DFT results

r2SCAN run on LaNi2Zn5 (space group Immm, orthorhombic) finished: unscreened Drude plasma frequency ħω_p = 5.08 eV, minimum unscreened ħω_p over polarizations = 4.24 eV, ħω of the lowest plasmon = 12.98 eV, plasmonic figure of merit −ε′/ε″ at 633 nm = 0.79, solar-weighted absorptance of an optically thick sample = 30 %, visible transmittance T_vis at a film thickness of 10 nm = 30 %
r2SCAN run on Mg3Pt3Au2B (space group C2/m) finished: G = 43 GPa, modulus of elasticity = 117 GPa
r2SCAN run on Y2Ni3AuGe4 (space group P-4m2, tetragonal) finished: optical absorption per unit volume of a small spherical particle in water between 400 and 700 nm = 19 μm²/μm³, optical absorption per unit volume of a small spherical particle in water between 700 and 1350 nm = 6.6 μm²/μm³
r2SCAN run on SrZnOS (space group P63mc, hexagonal) finished: G = 33.5 GPa, modulus of elasticity = 86.8 GPa, Poisson's ratio ν = 0.29, ρ = 4.35 g/cm3, B = 69.5 GPa, elastic anisotropy index Aᵁ = 0.06
r2SCAN+rVV10 run on La4CoC (space group P2/m, monoclinic) finished: average Bader charge of La = 0.84 e, average Bader charge of Co = -1.44 e, average Bader charge of C = -1.90 e
r2SCAN+U+rVV10 run on CrF5 (space group Pbcm, orthorhombic) finished: magnetic moment per atom = 0.00 μB per atom
r2SCAN run on δ′-NbN (space group P63/mmc), -0.8% uniaxial strain along [0001] finished: ab-plane ρ × λ = 27.49 10⁻¹⁶ Ω m², (ρλ)_c = 19.39 10⁻¹⁶ Ω m², E_strain = 1.359 meV/atom, applied uniaxial stress (σ > 0 for tension) = -4.913 GPa
r2SCAN with HSE06 band edges run on cubic perovskite BaZrO3, V_O defect, Δμ at the growth limit of lowest defect ΔHf (remark: further charges may be stable) finished: defect formation energy of the +2 charge state for EF at the valence band edge = -6.58 eV, defect formation energy of the +1 charge state for EF at the valence band edge = -3.21 eV, defect formation energy of the 0 charge state for EF at the valence band edge = 1.06 eV
PBEsol run on Ga4AlAs3Sb2 (space group R3m, rhombohedral), (10-10) plane strained biaxially by +2.4% (remark: without LO-TO splitting) finished: top zone-centre optical mode = 340 1/cm
r2SCAN+rVV10 run on Al(111)/ZnF2(101) interface finished: minimum interfacial distance = 1.83 angstrom, interface dipole potential step ΔV = -1.02 eV
r2SCAN run on Pd4PtAu (space group P4/mmm, tetragonal) (remark: metallic, and in good metals electrons carry most of the heat) finished: bulk/shear modulus ratio = 3.53, longitudinal acoustic velocity = 4.23 km/s, transverse sound velocity = 1.92 km/s, Debye velocity = 2.16 km/s, ΘD = 259 K, lower limit of lattice thermal conductivity = 0.72 W/m·K
r2SCAN+rVV10 with HSE06 band edges run on Ge2As2Te5 (space group P-3m1), As vacancy finished: (0/1−) charge transition level above the VBM = 0.00 eV, (0/1−) charge transition level below the CBM = 0.48 eV, (1−/2−) charge transition level above the VBM = 0.00 eV, (1−/2−) charge transition level below the CBM = 0.48 eV, (2−/3−) charge transition level above the VBM = 0.01 eV, (2−/3−) charge transition level below the CBM = 0.47 eV